Calculated properties

Within r²SCAN, LuU4O4S5 in I4/mmm is found to have a G-modulus of 57.7 GPa, a Young's modulus (Y) of 146 GPa, a ν of 0.27, a theoretical density of 8.89 g/cm3, a bulk modulus (K) of 104 GPa and a universal anisotropy index A^U of 0.24.
A neutral Ta vacancy in Ba3ScTa2O9 in P-3m1 (30-atom cell) was studied in GGA-PBEsol, where its density of states within about 0.4 eV of the Fermi energy equals 0.663 states/eV per atom.
Within r²SCAN, Fe6CoGe in P4/mmm is found to have a ρλ figure of merit along the worst transport axis of 11.1 ×10⁻¹⁶ Ω m² and a transport spin polarization Pt of 76 %.
Fe5Ni3(110) surface in Cmmm (FeNi-terminated, with Fe beneath) was studied in r²SCAN, where its work function φ equals 4.17 eV.
MoMnSb in F-43m was studied in r²SCAN, where its elastic modulus c11 equals 296 GPa, its elastic modulus c12 equals 82.8 GPa and its elastic modulus c44 equals 42.4 GPa.
Within r2SCAN+SOC, ZrTiAu in I4mm is found to have an average volume per atom of 19.0 Å3/atom.
Within mTASK, Hg2SnSiP4 in Ama2 is found to have a theoretical E_gap of 0.00 eV.
Within r²SCAN, the (11-20) surface of YThCu6Be4 in P6/mmm is found to have a surface energy σ of 1.79 J m-2.
Within r2SCAN+U, Y2Be2FeSi2O10 in P21/c is found to have an average volume per atom of 10.4 Å3/atom.
WO3 (tungsten trioxide) in P-42_1m was studied in HSE, where its theoretical E_gap equals 2.50 eV. Measurements on WO3 (monoclinic, P21/c) find a band gap of 2.8 eV.
TlAgPSe3 in P2_1/c was studied in r2SCAN+rVV10, where its 6s orbital population per Tl atom (occupied states) equals 1.9, its centre of gravity of the occupied Tl 6s states with respect to the top of the valence band equals -4.57 eV, its 6p orbital population per Tl atom (occupied states) equals 1.0, its 4d orbital population per Ag atom (occupied states) equals 9.8, its centre of gravity of the occupied Ag 4d states with respect to the top of the valence band equals -3.49 eV and its 3p orbital population per P atom (occupied states) equals 3.0.
La2RuPt3Ga4 in P-4m2 was studied in r²SCAN, where its reflectivity at 450 nm equals 52 %, its reflectivity at 550 nm equals 55 %, its reflectivity at 633 nm equals 56 % and its reflectivity at 650 nm equals 57 %.